Simulation summary

## TiMoN (space group P3m1)
SevenNet-l3i5 (machine-learned potential) results
volume of the conventional unit cell (Z = 1): 36.15 Å³

## Cd(BrO3)2·2H2O (space group P212121, no. 19)
r2SCAN+rVV10 results
volume of the conventional unit cell: 679.8 Å³
number of formula units Z: 4

## La2RuInC (space group P4/mmm)
r²SCAN results
volume of the conventional unit cell: 116.2 Å³
number of atoms in the cell: 5

## KPaO3 (space group Pm-3m)
r²SCAN results
volume of the conventional unit cell (Z = 1): 82.70 Å³
volume per atom: 16.54 Å³

## MnFePt2 (space group Pmmm)
PBEsol results
volume of the conventional unit cell (Z = 1): 54.35 Å³
volume per atom: 13.59 Å³

## Pd3B (space group Pnma, no. 62)
r²SCAN results
volume of the conventional unit cell (Z = 4): 203.4 Å³
volume per atom: 12.71 Å³

## AgCl2 (space group C2/m)
r2SCAN+rVV10 results
volume of the conventional unit cell: 143.5 Å³
number of atoms in the cell: 6
volume per atom: 23.92 Å³

## Mg3PdGa3Sn2 (space group P-62m)
r²SCAN results
volume of the conventional unit cell: 181.3 Å³
number of formula units Z: 1

## ordered Nb0.75Ta0.25Mo (space group P4/mmm, no. 123)
rMS-RPBEl results
volume of the conventional unit cell: 132.7 Å³
number of atoms in the cell: 8

## kesterite Cu2ZnSiTe4
PBEsol results
volume of the conventional unit cell (16 atoms): 415.2 Å³

## Ta3Mo3Sb2 (space group R32, no. 155)
r2SCAN+SOC results
volume of the conventional unit cell (hexagonal axes, Z = 3): 414.8 Å³

## Bi3Sb2Cl15 (space group Cc, no. 9)
r2SCAN+rVV10 results
volume of the conventional unit cell (80 atoms): 2106 Å³

## ferroelectric lithium metaniobate
PET-OMat-S+D3(BJ) (machine-learned potential) results
volume of the conventional unit cell (hexagonal axes, Z = 6): 321.5 Å³

## Mg3Cd2Zn3O8 (space group Cm)
r²SCAN results
volume of the conventional unit cell (32 atoms): 413.0 Å³

## TiV2Mo (space group F-43m, no. 216)
PBE results
volume of the conventional unit cell: 237.0 Å³
number of atoms in the cell: 16

## yttrium orthoniobate (YNbO4) (space group P2/c, no. 13)
PET-MAD-S 1.6 (machine-learned potential) results
volume of the conventional unit cell: 146.8 Å³
number of atoms in the cell: 12

## FeMn2CoNi8 (space group P-31m, no. 162)
MACE-MPA-0 (machine-learned potential) results
volume of the conventional unit cell (12 atoms): 134.3 Å³

## La4Ga2O (space group I4/mmm, no. 139)
r2SCAN+rVV10 results
volume of the conventional unit cell: 383.7 Å³
number of formula units Z: 2
volume per atom: 27.41 Å³

## Tc8Co (space group I4/mmm)
r²SCAN results
volume of the conventional unit cell: 249.8 Å³
number of atoms in the cell: 18
volume per atom: 13.88 Å³

## YSi3N5 (space group P212121, no. 19)
r²SCAN results
volume of the conventional unit cell (Z = 4): 407.2 Å³

## Pb3CdSnTe5 (space group R3m)
B3LYP results
remark: doubtful: it relaxed to a cell whose proportions differ from the given one's by over 8%
volume of the conventional unit cell (hexagonal axes, Z = 3): 1138 Å³

## DyMn6Sn4Ge2 (space group P6/mmm, no. 191)
PBE results
volume of the conventional unit cell (Z = 1): 215.5 Å³

## LuPtSn (space group P-62m, no. 189)
PBE results
volume of the conventional unit cell (9 atoms): 191.5 Å³

## Cu3As2O8 (space group P-1, no. 2)
HSE06 results
remark: not the ground state
volume of the conventional unit cell (Z = 1): 159.5 Å³
volume per atom: 12.27 Å³

## lead zirconate titanate 50/50 (Pb2ZrTiO6) (space group P4mm, no. 99)
PBE results
volume of the conventional unit cell: 142.2 Å³
number of atoms in the cell: 10

## Ga2SnGeO7 (space group Cm)
MACE-MPA-0 (machine-learned potential) results
volume of the conventional unit cell (Z = 2): 276.7 Å³

## Cu3Au-type Pt3Sn
PBEsol results
volume of the conventional unit cell: 64.31 Å³
number of formula units Z: 1

## alpha-molybdenum diboride
r²SCAN results
volume of the conventional unit cell: 26.22 Å³
number of atoms in the cell: 3

## Y2ScRu9 (space group R-3m, no. 166)
PBEsol results
volume of the conventional unit cell (hexagonal axes): 593.4 Å³
number of formula units Z: 3

## BaSrAuSb (space group F-43m, no. 216)
LDA results
volume of the conventional unit cell (16 atoms): 485.3 Å³

## K3Y3ZrTe8 (space group R-3m, no. 166)
r2SCAN+rVV10 results
volume of the conventional unit cell (hexagonal axes): 1632 Å³
number of formula units Z: 3

## KTa2S4 (space group P2/m, no. 10)
r2SCAN+rVV10 results
volume of the conventional unit cell (Z = 1): 157.1 Å³